First-principles data

compound	space group	method	result
uranium cadmium oxide (UCdO₄)	No. 166	PET-OMat-S (machine-learned potential)	volume of the conventional unit cell (hexagonal axes) 233.4 Å³; number of atoms in the cell 18
intermetallic FeNi₅	No. 123	DFT-PBEsol	volume of the conventional unit cell (Z = 1) 63.03 Å³
Na2CoH5	P4/mmm	DFT-PBE	volume of the conventional unit cell 84.48 Å³; number of formula units Z 1
intermetallic SrCaAu₂Ga₂	No. 164	DFT-PBEsol	volume of the conventional unit cell 134.7 Å³; number of formula units Z 1; volume per atom 22.45 Å³
Ti₃Mo₂Si₂C₇	No. 160	DFT-r2SCAN	volume of the conventional unit cell (hexagonal axes) 513.1 Å³; number of atoms in the cell 42
lanthanum gallium germanide (La₂GaGe₂)	No. 71	DFT-r2SCAN	volume of the conventional unit cell 247.7 Å³; number of atoms in the cell 10
Sr2AgO4	I4/mmm	DFT-PBE	volume of the conventional unit cell 209.3 Å³; number of atoms in the cell 14; volume per atom 14.95 Å³
fcc Nb	-	GFN1-xTB (tight binding)	volume of the conventional unit cell (4 atoms) 76.72 Å³
hafnium niobium nitride (HfNb₂N)	No. 129	r2SCAN+D3(BJ)	volume of the conventional unit cell 119.1 Å³; number of atoms in the cell 8
yttrium nickel boride (YNi₂B₂)	No. 70	DFT-HSE06	volume of the conventional unit cell 486.4 Å³; number of atoms in the cell 40
TiSi2N4	P-3m1	r2SCAN+rVV10	volume of the conventional unit cell 71.19 Å³; number of atoms in the cell 7
calcium silver sulfide (CaAg₂S₂)	No. 164	PET-OMat-S (machine-learned potential)	volume of the conventional unit cell 105.2 Å³; number of formula units Z 1
PtN2	Pa-3	r2SCAN+rVV10	volume of the conventional unit cell 112.0 Å³; number of formula units Z 4
Ca₄Sn₂Te₃Se₃	No. 12	PET-OMat-S (machine-learned potential)	volume of the conventional unit cell 724.2 Å³; number of formula units Z 2; volume per atom 30.17 Å³
In3TeS2	C2/m	rVV10	volume of the conventional unit cell 746.0 Å³; number of formula units Z 4
CSi₃	No. 156	Tersoff (force field)	volume of the conventional unit cell 57.82 Å³; number of formula units Z 1; volume per atom 14.46 Å³
post-perovskite CaPtO₃	-	DFT-r2SCAN	volume of the conventional unit cell (20 atoms) 228.4 Å³; volume per atom 11.42 Å³
MgZrO3	P4mm	MACE-MPA-0+D3(BJ) (machine-learned potential)	volume of the conventional unit cell (5 atoms) 73.11 Å³; volume per atom 14.62 Å³
copper oxide (Cu₂O)	No. 96	DFT-r2SCAN	volume of the conventional unit cell 153.4 Å³; number of formula units Z 4
magnesium beryllium zinc selenide (MgBe₂Zn₂Se₅)	No. 160	DFT-PBEsol	volume of the conventional unit cell (hexagonal axes) 624.7 Å³; number of atoms in the cell 30
ZrSnS₃Te	No. 156	DFT (LDA)	volume of the conventional unit cell 139.5 Å³; number of formula units Z 1
intermetallic HfZrMoIr	No. 216	BEEF-vdW	volume of the conventional unit cell (Z = 4) 287.3 Å³
magnesium zinc beryllium sulfide (MgZnBeS₃)	No. 9	r2SCAN+rVV10	volume of the conventional unit cell (24 atoms) 443.0 Å³
CeZrRe3Os	P-3m1	DFT-PBE	volume of the conventional unit cell (12 atoms) 217.9 Å³